formula & space group & functional & elastic constant (C44) [GPa] & elastic constant (C55) [GPa] & elastic constant (C15) [GPa] & elastic constant (C25) [GPa] & elastic constant (C35) [GPa] \\
\hline
CoMn$_{5}$ & C2/m, #12 & r²SCAN & 106 & 81.9 & -21.9 & -1.6 & 26.5 \\